As measured, ZrO2 (tetragonal (Y-TZP), P42/nmc) at ambient pressure has a linear thermal expansion coefficient of 10 10⁻⁶/K (ceramic, yttria-stabilised). As measured, ZrO2 (tetragonal, P42/nmc) at ambient pressure has a linear thermal expansion coefficient of 10 10⁻⁶/K (ceramic, yttria-stabilised (Y-TZP)), a linear thermal expansion coefficient of 11.4 10⁻⁶/K (along c, yttria-stabilised) and a heat capacity of 51.6 J/(mol K) (ceramic, 298 K). With GGA-PBEsol, we obtain for ZrO2 (zirconium oxide) (P4_2/nmc, No. 137) (at 5 GPa) a lowest zone-centre optic mode frequency (negative when imaginary) of 144.6 1/cm, an average linear thermal expansion coefficient at 300 K of 8.599 ×10⁻⁶ K⁻¹, a linear thermal expansivity normal to the c-axis at 300 K of 7.753 ×10⁻⁶ K⁻¹, a c-axis coefficient of thermal expansion (CTE) at 300 K of 10.29 ×10⁻⁶ K⁻¹, a Grüneisen constant γ at 300 K of 1.919 and a Cp(300 K) of 56.85 J/(mol K).
With GGA-PBEsol, we obtain for ZrScBa2O6 (Fm-3m, No. 225) a lowest zone-centre optic mode frequency (negative when imaginary) of 36.22 1/cm, an average linear thermal expansion coefficient at 300 K of 7.232 ×10⁻⁶ K⁻¹, a Grüneisen constant γ at 300 K of 1.233, a Cp(300 K) of 219.1 J/(mol K) and an entropy at 298.15 K of 273.7 J/(mol K).